compound	space group	functional	result
I4/mmm ZrH2(101) on P4/mbm Hf3Ge2(110), fit 3	-	r2SCAN+rVV10	work per unit area to separate the interface into two free surfaces 2.58 J m-2; shortest interatomic distance across the interface 2.00 Å; contact potential difference V_CPD -0.421 eV
tetragonal HfNTa	P4/nmm	r2SCAN	transition temperature Tc calculated with μ* set to 0.10 6.1 K; transition temperature Tc calculated with μ* set to 0.16 3.0 K